Computed values

Crystal & Space group & Theory & Result \\
\hline
La2In2Ga & C2/m & r2SCAN meta-GGA & colour CIELAB (L*) 76; colour CIELAB (a*) -1; colour CIELAB (b*) 1; colour CIELAB (C*) 2 \\
Ni6Zn5Ge & Cmmm & r2SCAN meta-GGA & colour CIELAB (L*) 77; colour CIELAB (a*) 0.00; colour CIELAB (b*) 12; colour CIELAB (C*) 12 \\
monoclinic Y4Ni3Pd & Pm, no. 6 & r2SCAN meta-GGA & colour CIELAB (L*) 80; colour CIELAB (a*) 1; colour CIELAB (b*) 2; colour CIELAB (C*) 2 \\
YAuAs2 & Cmce & r2SCAN meta-GGA & colour CIELAB (L*) 77; colour CIELAB (a*) 0.00; colour CIELAB (b*) 4; colour CIELAB (C*) 4 \\
CoPd2S4 & Imma & r2SCAN meta-GGA & colour CIELAB (L*) 76; colour CIELAB (a*) -2; colour CIELAB (b*) 5; colour CIELAB (C*) 6 \\
tetragonal NbIr5Al4 & P4/mmm, no. 123 & r2SCAN meta-GGA & colour CIELAB (L*) 74; colour CIELAB (a*) 5; colour CIELAB (b*) 4; colour CIELAB (C*) 6 \\
rhombohedral FeRh4Ge2 & R-3m, no. 166 & r2SCAN meta-GGA & colour CIELAB (L*) 79; colour CIELAB (a*) 0.00; colour CIELAB (b*) 4; colour CIELAB (C*) 4 \\
hexagonal CaRu6P4 & P-6m2, no. 187 & r2SCAN meta-GGA & colour CIELAB (L*) 76; colour CIELAB (a*) 1; colour CIELAB (b*) 4; colour CIELAB (C*) 4 \\
Rb2Tl2Te2Se & C2/m & r2SCAN+rVV10 & colour CIELAB (L*) 66; colour CIELAB (a*) 11; colour CIELAB (b*) 20; colour CIELAB (C*) 23 \\
tetragonal HfZrNi2Cu2In2 & P-4m2, no. 115 & r2SCAN meta-GGA & colour CIELAB (L*) 70; colour CIELAB (a*) 5; colour CIELAB (b*) -1; colour CIELAB (C*) 5 \\
tetragonal Ca2Cu3AgGe4 & P-4m2, no. 115 & r2SCAN meta-GGA & colour CIELAB (L*) 82; colour CIELAB (a*) 3; colour CIELAB (b*) 28; colour CIELAB (C*) 28 \\
orthorhombic Sr3Pd4As4 & Pmmm, no. 47 & r2SCAN meta-GGA & colour CIELAB (L*) 67; colour CIELAB (a*) -1; colour CIELAB (b*) 1; colour CIELAB (C*) 1 \\
tetragonal La2Au3InGa4 & P-4m2, no. 115 & r2SCAN meta-GGA & colour CIELAB (L*) 78; colour CIELAB (a*) 2; colour CIELAB (b*) 2; colour CIELAB (C*) 3 \\
orthorhombic Y2ZrAl & Imm2, no. 44 & r2SCAN meta-GGA & colour CIELAB (L*) 79; colour CIELAB (a*) -1; colour CIELAB (b*) -2; colour CIELAB (C*) 2 \\
trigonal Rh2Pd & P-3m1, no. 164 & r2SCAN meta-GGA & colour CIELAB (L*) 92; colour CIELAB (a*) 0.00; colour CIELAB (b*) 4; colour CIELAB (C*) 4 \\
hexagonal YRhCu & P-6m2, no. 187 & r2SCAN meta-GGA & colour CIELAB (L*) 79; colour CIELAB (a*) 2; colour CIELAB (b*) -2; colour CIELAB (C*) 2 \\
La3Ru3Ga & Cmcm & r2SCAN meta-GGA & colour CIELAB (L*) 80; colour CIELAB (a*) -1; colour CIELAB (b*) 1; colour CIELAB (C*) 1 \\
rhombohedral SrCuAu4In2 & R-3m, no. 166 & r2SCAN meta-GGA & colour CIELAB (L*) 85; colour CIELAB (a*) 3; colour CIELAB (b*) 5; colour CIELAB (C*) 6 \\
orthorhombic Ba7Sn3N2 & Cmmm, no. 65 & r2SCAN meta-GGA & colour CIELAB (L*) 70; colour CIELAB (a*) -1; colour CIELAB (b*) -2; colour CIELAB (C*) 2 \\
triclinic Ag6AuSb & P-1, no. 2 & r2SCAN meta-GGA & colour CIELAB (L*) 85; colour CIELAB (a*) 2; colour CIELAB (b*) 2; colour CIELAB (C*) 3 \\
hexagonal Nb4ZnGeC2 & P-6m2, no. 187 & r2SCAN meta-GGA & colour CIELAB (L*) 76; colour CIELAB (b*) 5; colour CIELAB (C*) 5 \\
tetragonal Au2PtIn & I-4m2, no. 119 & r2SCAN meta-GGA & colour CIELAB (L*) 76; colour CIELAB (a*) 0.00; colour CIELAB (b*) 0.00; colour CIELAB (C*) 0.00 \\
RuRh6Pt & P4/mmm & r2SCAN meta-GGA & colour CIELAB (L*) 92; colour CIELAB (a*) 0.00; colour CIELAB (b*) 3; colour CIELAB (C*) 3 \\
KLi2Ga2Ge2 & R-3m & r2SCAN meta-GGA & colour CIELAB (L*) 72; colour CIELAB (a*) 0.00; colour CIELAB (b*) 0.00; colour CIELAB (C*) 0.00 \\